Calculated properties

When Sr$_2$PdIrO$_6$ (C2/m) is calculated with r²SCAN, the distance to the next valence band of its spin is 0.20 eV.
We ran r²SCAN on K$_3$MoH$_8$ (I$\bar{4}$2m) and found that its distance to the next valence band of its spin is 1.55 eV.
We ran r²SCAN on Na$_5$EuNbP$_4$ (Cc) and found that its distance to the next valence band of its spin is 0.00 eV and its distance to the valence top of the other spin is 1.13 eV.
We ran r²SCAN on GdTaO$_4$ (Cmc2$_1$) and found that its distance to the next valence band of its spin is 0.04 eV.
We ran r2SCAN+U on Fe$_5$O$_3$F$_7$ (C2) and found that its distance to the next valence band of its spin is 0.08 eV and its distance to the valence top of the other spin is 0.21 eV.
We ran r2SCAN+U on SrZnNi(PO$_4$)$_2$ (P$\bar{1}$) and found that its distance to the next valence band of its spin is 0.00 eV.
When BaMo$_2$F$_8$ (Immm) is calculated with r2SCAN+U, the distance to the next valence band of its spin is 0.04 eV.
When KCeMgBr$_6$ (P$\bar{3}$1c) is calculated with r2SCAN+U, the distance to the next valence band of its spin is 0.00 eV and the distance to the valence top of the other spin is 1.40 eV.